DFT results

DFT (LDA) predicts that In$_2$Al$_2$SbAs$_3$ (space group P$\bar{4}$m2, #115) has a unit cell volume (8 atoms) of 209.4 Å³ and a volume per atom of 26.18 Å³.
DFT-HSE06 predicts that rutile MnF$_2$ has a unit cell volume of 79.50 Å³ and a number of formula units Z of 2.
PET-OMat-S (machine-learned potential) predicts that Ni3Sn4 (space group C2/m) has a unit cell volume (14 atoms) of 254.9 Å³ and a volume per atom of 18.20 Å³.
DFT-r2SCAN predicts that Ca$_2$Ru$_2$Al (space group Cmce, #64) has a unit cell volume (20 atoms) of 422.2 Å³ and a volume per atom of 21.11 Å³.
DFT (LDA) gives ZrS$_2$ (space group P6$_3$mc, #186) a unit cell volume (Z = 2) of 129.0 Å³.
r²SCANh gives AgAl3S5 (space group P3m1) a unit cell volume of 183.2 Å³, a number of formula units Z of 1 and a volume per atom of 20.36 Å³.
DFT-PBEsol gives EuY$_2$O$_4$I (space group P4/mmm, #123) a unit cell volume of 142.5 Å³, a number of atoms in the cell of 8 and a volume per atom of 17.82 Å³.
DFT-HSE06 gives LuScNi$_2$Ga$_4$ (space group Amm2, #38) a unit cell volume (Z = 2) of 255.5 Å³ and a volume per atom of 15.97 Å³.
AM05 gives ZrRuAu2 (space group P4/mmm) a unit cell volume of 65.67 Å³, a number of formula units Z of 1 and a volume per atom of 16.42 Å³.
PET-OMat-S (machine-learned potential) gives 3C-SiC (space group F-43m) a unit cell volume (Z = 4) of 83.82 Å³.
DFT-HSE06 gives ScAl4AgSe8 (space group R3m) a unit cell volume (hexagonal axes) of 947.3 Å³, a number of formula units Z of 3 and a volume per atom of 22.55 Å³.
DFT-r2SCAN predicts that RbKU$_2$O$_6$ (space group Fm$\bar{3}$m, #225) has a unit cell volume of 644.0 Å³ and a number of atoms in the cell of 40.